Formula	Space group	Theory	Result
Y3SiN2	P6_3/mmc, #194	r2SCAN	volume of the conventional unit cell 210.0 Å³; number of atoms in the cell 12
Cd2GeSiP4	I-4, #82	PET-MAD-S 1.6 (machine-learned potential)	volume of the conventional unit cell 349.8 Å³; number of formula units Z 2
V2SbAsS6	Cm	PBE+D3(BJ)	volume of the conventional unit cell (20 atoms) 412.2 Å³
Y3Sc2Al3O12 garnet	-	r²SCAN+rVV10	volume of the conventional unit cell (160 atoms) 1862 Å³
manganese monoarsenide (MnAs)	Pnma, #62	PBEsol	volume of the conventional unit cell (Z = 4) 109.0 Å³
Sr2Pt2In	C2/c, #15	r2SCAN	volume of the conventional unit cell 503.6 Å³; number of atoms in the cell 20; volume per atom 25.18 Å³
ScCd2	I4_1/amd, #141	PET-OMat-S (machine-learned potential)	volume of the conventional unit cell 528.2 Å³; number of formula units Z 8
LiSiBO4	I-4, #82	r²SCAN+rVV10	volume of the conventional unit cell 130.3 Å³; number of atoms in the cell 14
Au2SnGeTe4	Fmm2, #42	r2SCAN	volume of the conventional unit cell 1027 Å³; number of formula units Z 4
zinc-blende SiGe	F-43m	LDA	volume of the conventional unit cell 166.0 Å³; number of formula units Z 4
Ti3VO8	P-4m2, #115	PBE	volume of the conventional unit cell (Z = 1) 137.5 Å³
Ca2SnGeP4	I-4, #82	HSE06	volume of the conventional unit cell 400.5 Å³; number of atoms in the cell 16; volume per atom 25.03 Å³
Rb2CsNbO4	I-42m	AM05	volume of the conventional unit cell 404.3 Å³; number of atoms in the cell 16
Sr2PtGe2	Immm	r2SCAN	volume of the conventional unit cell (10 atoms) 250.5 Å³
MgCrP2O7	C2, #5	r²SCAN+U	volume of the conventional unit cell (Z = 2) 242.0 Å³; volume per atom 11.00 Å³
KNa2Au3SbAs	R3m, #160	LAK	volume of the conventional unit cell (hexagonal axes) 655.7 Å³; number of atoms in the cell 24; volume per atom 27.32 Å³
tricopper silicide (Cu3Si)	Pm-3m, #221	PBEsol	volume of the conventional unit cell (Z = 1) 46.16 Å³
Sb5As3	R3m, #160	SevenNet-l3i5 (machine-learned potential)	volume of the conventional unit cell (hexagonal axes, Z = 3) 688.7 Å³; volume per atom 28.70 Å³
ThAlGe	Cmcm, #63	r2SCAN	volume of the conventional unit cell 266.9 Å³; number of formula units Z 4; volume per atom 22.24 Å³
FrCsPtH2	P4/nmm, #129	SCAN+rVV10	volume of the conventional unit cell 258.0 Å³; number of formula units Z 2
antiperovskite Sc3SnC	-	r2SCAN	volume of the conventional unit cell (Z = 1) 92.99 Å³; volume per atom 18.60 Å³
K2PdBr5	P4/mmm, #123	r²SCAN+rVV10	volume of the conventional unit cell 505.3 Å³; number of atoms in the cell 16
NaNi2Al2Ge2SbO12	R3, #146	r²SCAN+U	volume of the conventional unit cell (hexagonal axes) 580.8 Å³; number of atoms in the cell 60; volume per atom 9.680 Å³
ThCr2Si2-type BaPd2As2	-	PET-OMAD-S (machine-learned potential)	volume of the conventional unit cell (Z = 2) 206.4 Å³
MgZnSe2	P3m1, #156	LDA	volume of the conventional unit cell 93.45 Å³; number of formula units Z 1
Zr3Fe2Si3	Cmcm, #63	PBE	volume of the conventional unit cell (32 atoms) 503.0 Å³
W4MnSi2	P2_1, #4	r2SCAN	volume of the conventional unit cell 801.4 Å³; number of formula units Z 8
Sn2PtS6	C2/m, #12	rev-vdW-DF2	volume of the conventional unit cell (18 atoms) 388.6 Å³
ZrNiAl-type LaPtSn	-	PET-OMat-S (machine-learned potential)	volume of the conventional unit cell 217.7 Å³; number of formula units Z 3
ThPo2Br2	C2/m	PBEsol	volume of the conventional unit cell 697.7 Å³; number of formula units Z 4; volume per atom 34.88 Å³
Al5NAsP2Sb	Cm, #8	SevenNet-l3i5 (machine-learned potential)	volume of the conventional unit cell (20 atoms) 402.7 Å³
Zn2NiO4	Imma, #74	r²SCAN+U	volume of the conventional unit cell 283.4 Å³; number of formula units Z 4